DFT results

Crystal & Space group & Method & Result \\
\hline
orthorhombic Gd$_{3}$In$_{5}$ & Cmcm & DFT-r2SCAN & volume of the conventional unit cell 842.9 Å³; number of formula units Z 4; volume per atom 26.34 Å³ \\
Ga4Ge3 & Pm & DFT-r2SCAN & volume of the conventional unit cell 1616 Å³; number of atoms in the cell 77 \\
rhombohedral Al$_{5}$P$_{3}$NSb & R3m & DFT-PBEsol & volume of the conventional unit cell (hexagonal axes) 592.5 Å³; number of formula units Z 3 \\
monoclinic SbGa$_{3}$P$_{3}$As & Cm & optB88-vdW & volume of the conventional unit cell (Z = 2) 374.7 Å³ \\
tetragonal K$_{2}$NiPdF$_{6}$ & I4/m & DFT-PBE & volume of the conventional unit cell (Z = 2) 293.4 Å³ \\
cubic Li$_{3}$SbO$_{4}$ (lithium orthoantimonate) & P$\bar{4}$3n & DFT-r2SCAN & volume of the conventional unit cell (Z = 2) 175.9 Å³ \\
orthorhombic ordered Al$_{0.8}$In$_{0.2}$P$_{0.4}$Sb$_{0.6}$ & Imm2 & vdW-DF2 & volume of the conventional unit cell (20 atoms) 577.2 Å³ \\
Be2Sn2P3As & C2 & DFT-PBEsol & volume of the conventional unit cell 321.3 Å³; number of formula units Z 2; volume per atom 20.08 Å³ \\
trigonal CsYGeBr₆ & P312, trigonal & r2SCAN+rVV10 & volume of the conventional unit cell 357.4 Å³; number of atoms in the cell 9 \\
hexagonal La$_{3}$Pt$_{2}$AuIn$_{3}$ & P$\bar{6}$2m & DFT-HSE06 & volume of the conventional unit cell (9 atoms) 219.3 Å³; volume per atom 24.36 Å³ \\
monoclinic In$_{2}$GeSiO$_{7}$ & Cm & DFT-PBEsol & volume of the conventional unit cell 274.5 Å³; number of atoms in the cell 22 \\
distorted infinite-layer CaFeO$_{2}$ & - & r2SCAN+U+rVV10 & volume of the conventional unit cell (Z = 2) 101.0 Å³; volume per atom 12.63 Å³ \\
BC8 elemental tin & - & DFT-PBE & volume of the conventional unit cell (16 atoms) 528.2 Å³ \\
rhombohedral Y$_{3}$N$_{2}$ & R$\bar{3}$m & r2SCAN+D4 & volume of the conventional unit cell (hexagonal axes, 15 atoms) 275.4 Å³; volume per atom 18.36 Å³ \\
diamond-cubic Ge & Fd-3m & DFT-PBEsol & volume of the conventional unit cell (8 atoms) 185.3 Å³; volume per atom 23.17 Å³ \\
trigonal ordered HfS$_{1.5}$Te$_{0.5}$ & P3m1 & rVV10 & volume of the conventional unit cell (6 atoms) 149.9 Å³ \\